Computed values

Formula & Space group & Case & Theory & Result & observed \\
\hline
SrZnNiO3 & Pmmm & - & PET-OMat, harmonic, at constant volume, on a structure that the potential relaxed and DFT didn't & harmonic vibrational heat capacity at T = 298 K using a machine-learning force field (MLFF) 129.0 J/(mol K) & - \\
Heusler TiCo2Al & - & (001)-plane biaxial strain: +3.6%, cell clamped out of plane & PBEsol+DMFT & Sommerfeld coefficient 19.948 mJ/(mol K²) & - \\
Li2ScTiS4 & P2/m & - & DFT-r2SCAN & E_above_hull 24 meV/atom; cohesive energy (E_coh) 4.76 eV/atom; density of states at the Fermi level 0.15 per eV per atom; unenhanced Sommerfeld coefficient γ 2.80 mJ/(mol K²); mass per unit volume 2.84 g/cm3 & - \\
La3Ga3Al2 & Cmcm & - & DFT-r2SCAN & E_above_hull 41 meV/atom; cohesive energy (E_coh) 4.09 eV/atom; density of states at the Fermi level 0.40 per eV per atom; unenhanced Sommerfeld coefficient γ 7.44 mJ/(mol K²); mass per unit volume 5.74 g/cm3 & - \\
Co3PtN & Pm-3m & (001)-plane biaxial strain: +2%, cell clamped out of plane & PBEsol+DMFT & Sommerfeld coefficient 99.10 mJ/(mol K²) & - \\
W2RuPt & Cmmm & - & PBEsol+DMFT & Sommerfeld coefficient 5.200 mJ/(mol K²) & - \\
NbCo7 & Fm-3m & - & PBEsol+DMFT & Sommerfeld coefficient 59.792 mJ/(mol K²) & - \\
chalcopyrite CuInS2 & I-42d & - & DFT-PBEsol & average linear thermal expansion coefficient at room temperature 6.704 ×10⁻⁶ K⁻¹; Grüneisen coefficient at a temperature of 300 K 0.832; isobaric heat capacity at room temperature 91.88 J/(mol K); S(298.15 K) 132.48 J/(mol K) & - \\
Ni3Zn2Al & P-3m1 & - & DFT-r2SCAN & E_above_hull 11 meV/atom; cohesive energy (E_coh) 3.80 eV/atom; density of states at the Fermi level 0.54 per eV per atom; unenhanced Sommerfeld coefficient γ 7.68 mJ/(mol K²); mass per unit volume 7.95 g/cm3 & - \\
U5Re3C8 & P4/mbm & - & DFT-r2SCAN & E_above_hull 0.0 meV/atom; cohesive energy (E_coh) 7.22 eV/atom; density of states at the Fermi level 0.60 per eV per atom; unenhanced Sommerfeld coefficient γ 22.6 mJ/(mol K²); mass per unit volume 14.34 g/cm3; energy of formation including the spin-orbit interaction -0.334 eV/atom & - \\
Hf2ZrIn & P4/mmm & - & DFT-r2SCAN & E_above_hull 6 meV/atom; cohesive energy (E_coh) 5.42 eV/atom; density of states at the Fermi level 0.75 per eV per atom; unenhanced Sommerfeld coefficient γ 7.12 mJ/(mol K²); mass per unit volume 10.75 g/cm3; energy of formation including the spin-orbit interaction -0.217 eV/atom & - \\
Sr5Pa3O12 & P-62m & - & DFT-r2SCAN & E_above_hull 0.0 meV/atom; cohesive energy (E_coh) 6.65 eV/atom; density of states at the Fermi level 0.33 per eV per atom; unenhanced Sommerfeld coefficient γ 15.8 mJ/(mol K²); mass per unit volume 6.77 g/cm3; energy of formation including the spin-orbit interaction -3.559 eV/atom & - \\
ordered InP0.25As0.75 & I-42m & - & DFT-PBEsol & wavenumber of the lowest-lying optical phonon at the Brillouin zone centre (negative if imaginary) 52.03 cm-1; average linear thermal expansion coefficient at room temperature 4.439 ×10⁻⁶ K⁻¹; Grüneisen coefficient at a temperature of 300 K 0.545; isobaric heat capacity at room temperature 47.12 J/(mol K); S(298.15 K) 75.30 J/(mol K) & - \\
RbSbTeO6 & Imma & element: Rb & r²SCAN, harmonic, at constant volume & harmonic heat capacity C_V at 298 K (r2SCAN) 168.3 J/(mol K) & - \\
NdZn2 & Imma & - & DFT-r2SCAN & E_above_hull 0.0 meV/atom; density of states at the Fermi level 0.82 per eV per atom; unenhanced Sommerfeld coefficient γ 5.82 mJ/(mol K²); mass per unit volume 7.21 g/cm3 & - \\
Au4Zn5 & I4/mmm & - & DFT-r2SCAN & E_above_hull 51 meV/atom; cohesive energy (E_coh) 2.51 eV/atom; density of states at the Fermi level 0.23 per eV per atom; unenhanced Sommerfeld coefficient γ 4.95 mJ/(mol K²); mass per unit volume 13.24 g/cm3; energy of formation including the spin-orbit interaction -0.176 eV/atom & - \\
Ca3Rh4Sn13 & Pm-3n & - & DFT-r2SCAN & E_above_hull 0.0 meV/atom; cohesive energy (E_coh) 4.01 eV/atom; density of states at the Fermi level 0.48 per eV per atom; unenhanced Sommerfeld coefficient γ 22.4 mJ/(mol K²); mass per unit volume 7.44 g/cm3; energy of formation including the spin-orbit interaction -0.492 eV/atom & - \\
MnCoN2 & P-4m2 & superlattice with 2/2 periodicity & PBEsol+DMFT & Sommerfeld coefficient 15.884 mJ/(mol K²) & - \\
2H-MoSe2 & P6_3/mmc & - & r²SCAN+rVV10 & phonon entropy at 50 K 6.9 J/(mol K); phonon entropy at 100 K 24.9 J/(mol K); phonon entropy at 200 K 60.6 J/(mol K); phonon entropy at 298 K 86.7 J/(mol K); phonon entropy at 600 K 136.5 J/(mol K); phonon entropy at 1000 K 174.3 J/(mol K) & standard entropy = 89.08 J/(mol K) \\
Sr6Mg7 & R-3m & - & DFT-r2SCAN & E_above_hull 57 meV/atom; cohesive energy (E_coh) 1.78 eV/atom; density of states at the Fermi level 0.84 per eV per atom; unenhanced Sommerfeld coefficient γ 25.7 mJ/(mol K²); mass per unit volume 2.48 g/cm3 & - \\
PrFe2Si2 & I4/mmm & (101) surface, 3.6 Å film & PBEsol+DMFT & Sommerfeld coefficient 6.200 mJ/(mol K²) & - \\
Ag4AuSn & Amm2 & - & DFT-r2SCAN & E_above_hull 66 meV/atom; cohesive energy (E_coh) 3.01 eV/atom; density of states at the Fermi level 0.25 per eV per atom; unenhanced Sommerfeld coefficient γ 3.54 mJ/(mol K²); mass per unit volume 11.19 g/cm3; energy of formation including the spin-orbit interaction 0.022 eV/atom & - \\
chalcopyrite CuGaSe2 & - & - & PET-OMAD-S (machine-learned potential) & average linear thermal expansion coefficient at room temperature 8.086 ×10⁻⁶ K⁻¹; Grüneisen coefficient at a temperature of 300 K 0.888; isobaric heat capacity at room temperature 95.20 J/(mol K); S(298.15 K) 147.56 J/(mol K) & linear thermal expansion coefficient = 5.2 10⁻⁶/K (chalcopyrite, along c, 300 to 670 K) \\
Mg5AgAu2 & Pbam & - & DFT-r2SCAN & E_above_hull 45 meV/atom; cohesive energy (E_coh) 2.68 eV/atom; density of states at the Fermi level 0.29 per eV per atom; unenhanced Sommerfeld coefficient γ 5.44 mJ/(mol K²); mass per unit volume 7.01 g/cm3; energy of formation including the spin-orbit interaction -0.400 eV/atom & - \\
VMnCoNi & Pmmm & - & PBEsol+DMFT & Sommerfeld coefficient 31.624 mJ/(mol K²) & - \\
AgMnO2 & C2/m & - & r²SCAN+U & phonon entropy at 50 K 9.2 J/(mol K); phonon entropy at 100 K 27.6 J/(mol K); phonon entropy at 200 K 62.8 J/(mol K); phonon entropy at 298 K 92.0 J/(mol K); phonon entropy at 600 K 153.6 J/(mol K); phonon entropy at 1000 K 202.4 J/(mol K) & - \\
Sc4Co3Zn & P4/mmm & - & DFT-r2SCAN & E_above_hull 1 meV/atom; cohesive energy (E_coh) 4.31 eV/atom; density of states at the Fermi level 0.42 per eV per atom; unenhanced Sommerfeld coefficient γ 7.92 mJ/(mol K²); mass per unit volume 5.36 g/cm3 & - \\
RuIr2ZnGa2Ge2 & Pnn2 & - & r²SCAN, harmonic, at constant volume & harmonic heat capacity C_V at 298 K (r2SCAN) 187.2 J/(mol K) & - \\
Ti4MnCu3 & P4/mmm & - & PBEsol+DMFT & Sommerfeld coefficient 37.168 mJ/(mol K²) & - \\
CuAs2O6 & C2/m & - & DFT-r2SCAN & Cv (T = 50 K) 15.3 J/(mol K); Cv (T = 100 K) 49.5 J/(mol K); Cv (T = 200 K) 112.5 J/(mol K); Cv (T = 298 K) 153.9 J/(mol K); Cv (T = 600 K) 201.6 J/(mol K); Cv (T = 1000 K) 216.0 J/(mol K) & - \\
Sc3RhZn2 & P4/mmm & - & PBEsol+DMFT & Sommerfeld coefficient 9.978 mJ/(mol K²) & - \\
ordered InAs0.5Sb0.5 & R-3m & - & PET-OMAD-S (machine-learned potential) & wavenumber of the lowest-lying optical phonon at the Brillouin zone centre (negative if imaginary) 69.45 cm-1; average linear thermal expansion coefficient at room temperature 22.87 ×10⁻⁶ K⁻¹; Grüneisen coefficient at a temperature of 300 K 2.415; isobaric heat capacity at room temperature 51.42 J/(mol K); S(298.15 K) 96.64 J/(mol K) & - \\